Computed values

Cu5Si [P-62m, hexagonal]
functional: PET-MAD-S 1.6 (machine-learned potential)
lowest zone-center optical phonon frequency (negative if imaginary): 133.4 cm^-1

ZrSr2O2Te2 [I4/mmm, tetragonal]
functional: DFT-PBEsol
lowest zone-center optical phonon frequency (negative if imaginary): 62.98 cm^-1
strong-absorption onset (α = 10 μm⁻¹): 1.633 eV
reflectance (589 nm): 31.16 %
real refractive index (589 nm): 3.302
extinction coefficient k at 589 nm: 0.823
real refractive index (193 nm): 1.685

ordered Ta0.25Nb1.75N [P3m1, trigonal]
functional: MACE-MPA-0 (machine-learned potential)
lowest zone-center optical phonon frequency (negative if imaginary): 27.97 cm^-1

LaSeO3F [P21/m, monoclinic]
functional: HISS
lowest zone-center optical phonon frequency (negative if imaginary): 38.80 cm^-1

Cs2LiInF6 [P-3m1]
functional: r²SCAN+D3(BJ)
lowest zone-center optical phonon frequency (negative if imaginary): 46.73 cm^-1
one-third of the trace of the high-frequency dielectric tensor: 2.209
direction-averaged n(0): 1.486
birefringence Δn (ne − no): 0.009

Ga4As2BiP [I-4]
functional: GFN1-xTB (tight binding)
lowest zone-center optical phonon frequency (negative if imaginary): 47.47 cm^-1

SnNiSrN [P4/nmm, tetragonal]
functional: SevenNet-0 (machine-learned potential)
lowest zone-center optical phonon frequency (negative if imaginary): 51.70 cm^-1

MoP2 [C2/m], +3% biaxial strain in the (001) plane
functional: DFT-PBEsol
lowest zone-center optical phonon frequency (negative if imaginary): 168.4 cm^-1

ordered In0.75Ga0.25P0.25Sb0.75 [R3m, rhombohedral], at 2 GPa
functional: DFT-PBEsol
lowest zone-center optical phonon frequency (negative if imaginary): 25.14 cm^-1

Cd4S2SeTe [R3m], +1.5% uniaxial strain along [1-100]
functional: DFT-PBEsol
lowest zone-center optical phonon frequency (negative if imaginary): 23.81 cm^-1

rock salt SnSe [Fm-3m, cubic], +2.4% uniaxial strain along [110], other dimensions held
functional: PET-OMAD-S (machine-learned potential)
lowest zone-center optical phonon frequency (negative if imaginary): -39.62 cm^-1

B2 AlCo, +2% biaxial strain in the (111) plane
functional: DFT (LDA)
lowest zone-center optical phonon frequency (negative if imaginary): 316.9 cm^-1

3R-TaSe2 [R3m, rhombohedral], +3% shear strain between [1-100] and [11-20]
functional: rVV10
lowest zone-center optical phonon frequency (negative if imaginary): 128.4 cm^-1

InAg8Au2Sb [C2/m, monoclinic], at 5 GPa
functional: PET-MAD-S 1.6 (machine-learned potential)
lowest zone-center optical phonon frequency (negative if imaginary): 56.49 cm^-1

ScInBiO2 [I4mm], +1.2% biaxial strain in the (001) plane
functional: DFT (r2SCAN)
lowest zone-center optical phonon frequency (negative if imaginary): -36.06 cm^-1

Zn2MgF6 [P-31m, trigonal], at 12 GPa
functional: DFT (r2SCAN)
lowest zone-center optical phonon frequency (negative if imaginary): 45.42 cm^-1
one-third of the trace of the high-frequency dielectric tensor: 2.294
direction-averaged n(0): 1.514

Ga2CuZr [P4/nmm, tetragonal]
functional: DFT (r2SCAN)
lowest zone-center optical phonon frequency (negative if imaginary): 67.66 cm^-1

ordered Zn0.5Cd0.25Hg0.25S0.75Se0.25 [Amm2, orthorhombic], +2.25% biaxial strain in the (100) plane, other dimensions held
functional: hybrid DFT (HSE06)
lowest zone-center optical phonon frequency (negative if imaginary): 33.44 cm^-1

Mo3NP [Cmcm, orthorhombic]
functional: MACE-MPA-0 (machine-learned potential)
lowest zone-center optical phonon frequency (negative if imaginary): 49.05 cm^-1

ScZn2LiO4 [I-42m, tetragonal]
functional: DFT-PBEsol
lowest zone-center optical phonon frequency (negative if imaginary): 145.4 cm^-1
one-third of the trace of the high-frequency dielectric tensor: 3.995
direction-averaged n(0): 1.999
birefringence Δn (ne − no): 0.033

Al4Pb [I4/m]
functional: PET-OMat-S (machine-learned potential)
lowest zone-center optical phonon frequency (negative if imaginary): 92.45 cm^-1

ordered AgScS1.5Se0.5 [C2, monoclinic]
functional: DFT-PBEsol
lowest zone-center optical phonon frequency (negative if imaginary): 15.46 cm^-1
one-third of the trace of the high-frequency dielectric tensor: 7.162
direction-averaged n(0): 2.676

AlInS3 [R3c, rhombohedral], -3% uniaxial strain along [0001]
functional: DFT-PBEsol
lowest zone-center optical phonon frequency (negative if imaginary): 86.53 cm^-1
κl,avg (300 K): 4.274 W/(m K)
300 K lattice thermal conductivity (LTC) transverse to the c axis: 3.890 W/(m K)
c-axis phonon thermal conductivity κph at T = 300 K: 5.041 W/(m K)
average κL at 300 K (isotopically pure): 4.283 W/(m K)

Sn2STe [R-3m], at 2 GPa
functional: r²SCAN+rVV10
lowest zone-center optical phonon frequency (negative if imaginary): -34.84 cm^-1

ordered Mg0.4Hg0.2Zn0.4Se [I-4m2, tetragonal], at 1 GPa
functional: DFT-PBEsol
lowest zone-center optical phonon frequency (negative if imaginary): 26.51 cm^-1

BN [P-6m2, hexagonal], +1.5% uniaxial strain along [0001]
functional: vdW-DF-cx
lowest zone-center optical phonon frequency (negative if imaginary): 65.65 cm^-1

AuPd4 [Immm, orthorhombic], +1.5% biaxial strain in the (010) plane
functional: PET-OMAD-S (machine-learned potential)
lowest zone-center optical phonon frequency (negative if imaginary): 70.81 cm^-1

ordered AsSbSe0.5S0.5Te2 [P2/m, monoclinic]
functional: rVV10
lowest zone-center optical phonon frequency (negative if imaginary): 41.47 cm^-1

Hg3S2Se [R3m]
functional: DFT (r2SCAN)
lowest zone-center optical phonon frequency (negative if imaginary): 18.75 cm^-1

ordered HgSn0.5Ge0.5As2 [I-4, tetragonal]
functional: DFT-PBEsol
lowest zone-center optical phonon frequency (negative if imaginary): 21.87 cm^-1

Co2TaMg [P4/mmm, tetragonal]
functional: hybrid DFT (HSE06)
remark: doubtful
lowest zone-center optical phonon frequency (negative if imaginary): 161.9 cm^-1

Sn3S5Se [P3m1, trigonal], on the lattice of V3S5Se
functional: r²SCAN+D3(BJ)
lowest zone-center optical phonon frequency (negative if imaginary): 27.35 cm^-1